compound & symmetry & theory & result \\
\hline
monoclinic lanthanum orthotantalate & - & SevenNet-0 (machine-learned potential) & unit-cell volume 335.4 Å³; number of atoms in the cell 24; volume per atom 13.98 Å³ \\
Al6As5P & Cm, no. 8 & PBE & unit-cell volume (Z = 2) 552.7 Å³ \\
LaMnRuO6 & P312, no. 149 & r2SCAN & unit cell volume (9 atoms) 115.3 Å³; volume per atom 12.81 Å³ \\
FeCo6 & Cmcm & MEAM (force field) & unit cell volume 328.8 Å³; number of atoms in the cell 28; volume per atom 11.74 Å³ \\